Simulation summary

r2SCAN meta-GGA gives PdPt5Ag2 (I4/mmm) an energy above the convex hull of 52 meV atom⁻¹, an E_coh per atom of 4.78 eV per atom, a DOS at E_F of 1.13 per eV per atom, a bare electronic specific heat coefficient γ of 21.36 mJ/(mol K²), a ρ of 17.18 g/cc and a ΔE_f with SOC of 0.005 eV per atom.
r2SCAN meta-GGA predicts that Mg5In6Bi (Immm) has an energy above the convex hull of 75 meV atom⁻¹, an E_coh per atom of 2.18 eV per atom, a DOS at E_F of 0.41 per eV per atom, a bare electronic specific heat coefficient γ of 11.8 mJ/(mol K²), a ρ of 5.89 g/cc and a ΔE_f with SOC of -0.080 eV per atom.
r2SCAN meta-GGA predicts that Y2IrSe (R-3m) has an energy above the convex hull of 85 meV atom⁻¹, an E_coh per atom of 5.87 eV per atom, a DOS at E_F of 0.58 per eV per atom, a bare electronic specific heat coefficient γ of 5.52 mJ/(mol K²), a ρ of 7.75 g/cc and a ΔE_f with SOC of -1.365 eV per atom.
r2SCAN meta-GGA predicts that Ba3Co4Ga4 (I-42m) has an energy above the convex hull of 229 meV atom⁻¹, an E_coh per atom of 3.41 eV per atom, a DOS at E_F of 0.60 per eV per atom, a bare electronic specific heat coefficient γ of 15.5 mJ/(mol K²) and a ρ of 6.44 g/cc.